DFT results

| crystal | space group | theory | remark | result |
|---|---|---|---|---|
| C5NbTa2W2 | No. 12 | DFT (r2SCAN) | - | volume of the conventional unit cell 217.7 Å³; number of atoms in the cell 20; volume per atom 10.89 Å³ |
| C2In2La3Zr3 | No. 115 | DFT (PBEsol) | - | volume of the conventional unit cell 224.8 Å³; number of formula units Z 1 |
| CuTeAsSe | R3m | PET-MAD-S 1.6 (machine-learned potential) | - | volume of the conventional unit cell (hexagonal axes) 312.4 Å³; number of atoms in the cell 12 |
| KPb3Pd5 | No. 123 | DFT (r2SCAN) | - | volume of the conventional unit cell (Z = 1) 205.1 Å³ |
| cristobalite-like GeSe2 | No. 122 | r²SCAN+D4 | - | volume of the conventional unit cell 327.5 Å³; number of atoms in the cell 12 |
| B2CFeLuNi | No. 119 | DFT (LDA) | - | volume of the conventional unit cell 120.5 Å³; number of atoms in the cell 12 |
| As2Cu2Y | No. 164 | OFR2 | - | volume of the conventional unit cell (Z = 1) 91.10 Å³ |
| CoNiRuSi6 | No. 156 | MACE-MPA-0 (machine-learned potential) | - | volume of the conventional unit cell (9 atoms) 124.3 Å³ |
| fluorite-type H2Mg | - | WC | - | volume of the conventional unit cell (Z = 4) 105.9 Å³; volume per atom 8.821 Å³ |
| Pb2S3TeZn2 | No. 156 | DFT (PBE) | - | volume of the conventional unit cell 232.3 Å³; number of formula units Z 1; volume per atom 29.04 Å³ |
| NbP | No. 109 | LAK | - | volume of the conventional unit cell (Z = 4) 130.7 Å³ |
| GaLa6Pb2 | No. 38 | SevenNet-l3i5 (machine-learned potential) | doubtful: it relaxed to a cell whose proportions differ from the given one's by over 8% | volume of the conventional unit cell 605.0 Å³; number of formula units Z 2; volume per atom 33.61 Å³ |
| AlF32Ga6In8Mo | No. 10 | DFT (r2SCAN) | - | volume of the conventional unit cell (Z = 1) 762.7 Å³; volume per atom 15.89 Å³ |
| As3Be4Na | No. 166 | PET-OMat-S (machine-learned potential) | - | volume of the conventional unit cell (hexagonal axes, Z = 3) 387.7 Å³ |
| In4PSb3 | No. 215 | r²SCAN+D3(BJ) | - | volume of the conventional unit cell (8 atoms) 257.2 Å³ |
| CuO2Rb | No. 63 | TM | - | volume of the conventional unit cell (Z = 4) 306.9 Å³; volume per atom 19.18 Å³ |
| corundum-type Ga2O3 | - | r²SCAN+rVV10 | - | volume of the conventional unit cell (hexagonal axes) 287.4 Å³; number of formula units Z 6 |
| BiBrF2 | No. 11 | r²SCAN+rVV10 | - | volume of the conventional unit cell 145.3 Å³; number of formula units Z 2; volume per atom 18.16 Å³ |
| Cr2InNa2S6 | No. 12 | DFT (r2SCAN) | - | volume of the conventional unit cell (Z = 2) 446.6 Å³ |
| Al4RhScSn | No. 123 | DFT (LDA) | - | volume of the conventional unit cell 120.7 Å³; number of atoms in the cell 7 |
| AlN | No. 225 | PW91 | - | volume of the conventional unit cell 67.35 Å³; number of formula units Z 4 |
| orthorhombic LaFeO3 | Pnma | vdW-DF3-opt2 | - | volume of the conventional unit cell 227.4 Å³; number of atoms in the cell 20; volume per atom 11.37 Å³ |
| Ta | Im-3m | B3LYP | - | volume of the conventional unit cell 36.96 Å³; number of atoms in the cell 2; volume per atom 18.48 Å³ |
| Ru3RhCo2Al6 | Cmmm | vdW-DF2 | - | volume of the conventional unit cell 332.1 Å³; number of atoms in the cell 24; volume per atom 13.84 Å³ |